* rhombohedral In₅Ga₂P₇ (R3m, rhombohedral), germanium incorporated on the gallium sublattice (site 2 of 2), 1/6 substitution: DFT (r2SCAN) (remark: doubtful: the moment doesn't fit the electron count, so bands are partly filled on this k-mesh) net spin magnetisation per cell 0.750 μ_B, maximum atom-resolved spin moment 0.101 μ_B
* monoclinic SrLaFeSnO₆ (Pc, monoclinic), neutral oxygen vacancy defect (site 4 of 6), calculated in a cell of 40 atoms: DFT (PBEsol) (remark: not the ground state) net spin magnetisation per cell 18 μ_B, maximum atom-resolved spin moment 3.731 μ_B
* cubic Fr₃IrF₆ (Fm3̄m, cubic), neutral iridium vacancy defect, calculated in a cell of 40 atoms: DFT (r2SCAN) net spin magnetisation per cell 3 μ_B, maximum atom-resolved spin moment 0.577 μ_B
* chalcopyrite MgSiAs₂, gold incorporated on the silicon sublattice, 10% Au doping: DFT (r2SCAN) (remark: doubtful: the moment doesn't fit the electron count, so bands are partly filled on this k-mesh) net spin magnetisation per cell 0.751 μ_B, maximum atom-resolved spin moment 0.098 μ_B
* orthorhombic Sc₂S₃ (Fddd, orthorhombic), lithium incorporated on the scandium sublattice (site 1 of 2), 1/16 substitution: DFT (r2SCAN) (remark: doubtful: the moment doesn't fit the electron count, so bands are partly filled on this k-mesh) net spin magnetisation per cell 1.312 μ_B, maximum atom-resolved spin moment 0.249 μ_B
* orthorhombic K₅AgO₂Cl₂ (Cmmm, orthorhombic), neutral potassium vacancy defect (14-fold site), calculated in a cell of 30 atoms: r2SCAN+D4 net spin magnetisation per cell 1 μ_B, maximum atom-resolved spin moment 0.180 μ_B
* orthorhombic Ga₆P₃As₂Sb (Pmm2, orthorhombic), neutral gallium vacancy defect (site 1 of 6), calculated in a cell of 24 atoms: AM05 (remark: doubtful) net spin magnetisation per cell 0.028 μ_B, maximum atom-resolved spin moment 0.009 μ_B
* orthorhombic SiO₂ (Ama2, orthorhombic), nitrogen incorporated on the oxygen sublattice (site 3 of 3), 1/24 substitution: DFT (PBEsol) net spin magnetisation per cell 1 μ_B, maximum atom-resolved spin moment 0.567 μ_B